Simulation summary

According to r²SCAN+rVV10, monoclinic HfSeS (P21/m) (evaluated at temperature T = 300 K) has a median mean free path of heat-carrying phonons of 67 nm, a median v_g (heat carriers) of 2.7 km/s and a median phonon scattering time for heat-carrying modes of 24 ps.
According to r2SCAN, orthorhombic Cu3MnSe2S2 (Cmm2) (evaluated at temperature T = 300 K) has a median mean free path of heat-carrying phonons of 110 nm, a median v_g (heat carriers) of 1.9 km/s and a median phonon scattering time for heat-carrying modes of 46 ps.
According to r²SCAN+U, monoclinic GaCrO3 (C2/c) (evaluated at temperature T = 300 K) has a median mean free path of heat-carrying phonons of 190 nm, a median v_g (heat carriers) of 3.8 km/s and a median phonon scattering time for heat-carrying modes of 45 ps.
According to r2SCAN, monoclinic SrP3 (C2/m) (evaluated at temperature T = 300 K) has a median mean free path of heat-carrying phonons of 37 nm, a median v_g (heat carriers) of 2.9 km/s and a median phonon scattering time for heat-carrying modes of 11 ps.
According to r²SCAN+U, triclinic CaCoP2O7 (P-1) (evaluated at temperature T = 600 K) has a median mean free path of heat-carrying phonons of 1.4 nm, a median v_g (heat carriers) of 2.7 km/s and a median phonon scattering time for heat-carrying modes of 0.53 ps.
According to r2SCAN, marcasite FeS2 (Pnnm) (evaluated at temperature T = 300 K) has a median mean free path of heat-carrying phonons of 59 nm, a median v_g (heat carriers) of 4.1 km/s and a median phonon scattering time for heat-carrying modes of 15 ps.
At the r2SCAN level, half-Heusler TaCoSn (evaluated at temperature T = 600 K) shows a median mean free path of heat-carrying phonons of 26 nm, a median v_g (heat carriers) of 2.7 km/s and a median phonon scattering time for heat-carrying modes of 9.3 ps.
According to r2SCAN, rhombohedral Rb2Zr(IO3)6 (R-3) (evaluated at temperature T = 300 K) has a median mean free path of heat-carrying phonons of 12 nm, a median v_g (heat carriers) of 1.8 km/s and a median phonon scattering time for heat-carrying modes of 5.7 ps.
According to r2SCAN, PtP2O7 (P21/c) (at 300 K) has a median mean free path of heat-carrying phonons of 94 nm, a median v_g (heat carriers) of 3.2 km/s and a median phonon scattering time for heat-carrying modes of 26 ps.
At the r²SCAN+U level, monoclinic NiAu2GeO4 (P2/m) (evaluated at temperature T = 300 K) shows a median mean free path of heat-carrying phonons of 66 nm, a median v_g (heat carriers) of 2.8 km/s and a median phonon scattering time for heat-carrying modes of 27 ps.
At the r2SCAN level, ZnO (P3m1) (at 300 K) shows a median mean free path of heat-carrying phonons of 110 nm, a median v_g (heat carriers) of 2.9 km/s and a median phonon scattering time for heat-carrying modes of 38 ps.
At the r2SCAN level, rhombohedral CuSiAsS (R3m) (evaluated at temperature T = 300 K) shows a median mean free path of heat-carrying phonons of 170 nm, a median v_g (heat carriers) of 2.9 km/s and a median phonon scattering time for heat-carrying modes of 45 ps.
At the r²SCAN+U level, rhombohedral Mn2FeNbO6 (R3) (evaluated at temperature T = 300 K) shows a median mean free path of heat-carrying phonons of 33 nm, a median v_g (heat carriers) of 3.5 km/s and a median phonon scattering time for heat-carrying modes of 8.0 ps.
According to r2SCAN, monoclinic CaMg5Se6 (C2/m) (evaluated at temperature T = 300 K) has a median mean free path of heat-carrying phonons of 20 nm, a median v_g (heat carriers) of 2.8 km/s and a median phonon scattering time for heat-carrying modes of 6.8 ps.
At the r²SCAN+U level, triclinic MgFeV(P2O7)2 (P1) (evaluated at temperature T = 300 K) shows a median mean free path of heat-carrying phonons of 32 nm, a median v_g (heat carriers) of 3.4 km/s and a median phonon scattering time for heat-carrying modes of 7.4 ps.
At the r²SCAN+rVV10 level, tetragonal KMgSb (P4/nmm) (evaluated at temperature T = 300 K) shows a median mean free path of heat-carrying phonons of 32 nm, a median v_g (heat carriers) of 2.0 km/s and a median phonon scattering time for heat-carrying modes of 16 ps.
According to r²SCAN+rVV10, orthorhombic Sr3CaTe4 (Cmmm) (evaluated at temperature T = 300 K) has a median mean free path of heat-carrying phonons of 34 nm, a median v_g (heat carriers) of 1.8 km/s and a median phonon scattering time for heat-carrying modes of 18 ps.
According to r2SCAN, scheelite-type GdVO4 (evaluated at temperature T = 600 K) has a median mean free path of heat-carrying phonons of 13 nm, a median v_g (heat carriers) of 2.9 km/s and a median phonon scattering time for heat-carrying modes of 3.7 ps.
At the r²SCAN+rVV10 level, orthorhombic BaDyCuTe3 (Cmcm) (evaluated at temperature T = 300 K) shows a median mean free path of heat-carrying phonons of 19 nm, a median v_g (heat carriers) of 1.6 km/s and a median phonon scattering time for heat-carrying modes of 12 ps.
According to r2SCAN, tetragonal Ge3O4 (P42/mbc) (evaluated at temperature T = 600 K) has a median mean free path of heat-carrying phonons of 33 nm, a median v_g (heat carriers) of 2.9 km/s and a median phonon scattering time for heat-carrying modes of 12 ps.
At the r2SCAN level, tetragonal YbBi2O4Cl (P4/mmm) (evaluated at temperature T = 300 K) shows a median mean free path of heat-carrying phonons of 26 nm, a median v_g (heat carriers) of 2.1 km/s and a median phonon scattering time for heat-carrying modes of 12 ps.
At the r²SCAN+rVV10 level, trigonal Y2SiCl2 (P-3m1) (evaluated at temperature T = 600 K) shows a median mean free path of heat-carrying phonons of 16 nm, a median v_g (heat carriers) of 2.5 km/s and a median phonon scattering time for heat-carrying modes of 6.4 ps.
At the r²SCAN+U level, monoclinic Cr(SO4)F (C2/c) (evaluated at temperature T = 600 K) shows a median mean free path of heat-carrying phonons of 7.6 nm, a median v_g (heat carriers) of 3.5 km/s and a median phonon scattering time for heat-carrying modes of 2.0 ps.
According to r2SCAN, orthorhombic UO3 (P212121) (evaluated at temperature T = 300 K) has a median mean free path of heat-carrying phonons of 18 nm, a median v_g (heat carriers) of 2.0 km/s and a median phonon scattering time for heat-carrying modes of 7.8 ps.
At the r²SCAN+U level, triclinic Fe12O13 (P1) (evaluated at temperature T = 300 K) shows a median mean free path of heat-carrying phonons of 32 nm, a median v_g (heat carriers) of 3.2 km/s and a median phonon scattering time for heat-carrying modes of 8.2 ps.
According to r²SCAN+rVV10, tetragonal SiTe2 (I-42d) (evaluated at temperature T = 600 K) has a median mean free path of heat-carrying phonons of 13 nm, a median v_g (heat carriers) of 1.4 km/s and a median phonon scattering time for heat-carrying modes of 9.5 ps.
At the r2SCAN level, SrGaSbO (P63mc) (at 300 K) shows a median mean free path of heat-carrying phonons of 32 nm, a median v_g (heat carriers) of 2.0 km/s and a median phonon scattering time for heat-carrying modes of 16 ps.
According to r2SCAN, rhombohedral GdCuO2 (R-3m) (evaluated at temperature T = 300 K) has a median mean free path of heat-carrying phonons of 150 nm, a median v_g (heat carriers) of 2.8 km/s and a median phonon scattering time for heat-carrying modes of 46 ps.
According to r2SCAN, monoclinic ZnP2S6 (C2/c) (evaluated at temperature T = 600 K) has a median mean free path of heat-carrying phonons of 22 nm, a median v_g (heat carriers) of 2.6 km/s and a median phonon scattering time for heat-carrying modes of 8.2 ps.
At the r²SCAN+U level, triclinic ZnCrP2O7 (P-1) (evaluated at temperature T = 300 K) shows a median mean free path of heat-carrying phonons of 11 nm, a median v_g (heat carriers) of 3.2 km/s and a median phonon scattering time for heat-carrying modes of 3.0 ps.
At the r²SCAN+U level, rhombohedral NiHfF6 (R-3) (evaluated at temperature T = 600 K) shows a median mean free path of heat-carrying phonons of 5.8 nm, a median v_g (heat carriers) of 2.4 km/s and a median phonon scattering time for heat-carrying modes of 2.4 ps.
At the r2SCAN level, monoclinic BaSb2B4O12 (C2/c) (evaluated at temperature T = 300 K) shows a median mean free path of heat-carrying phonons of 17 nm, a median v_g (heat carriers) of 2.4 km/s and a median phonon scattering time for heat-carrying modes of 6.6 ps.